{"compound": "GaAlO3", "space_group": "R3m, rhombohedral", "system": "temperature: 300, carriers: electrons, doping: 19", "method": "AMSET in r²SCAN with spin-orbit coupling", "n-type carrier mobility at 300 K computed with AMSET [cm²/(V s)]": 195, "AMSET-predicted Seebeck coefficient α at 300 K for 10¹⁹ cm⁻³ electron doping [μV/K]": -126, "AMSET-calculated power factor (PF) at 300 K, maximised over electron concentration [μW/(cm K²)]": 3.5}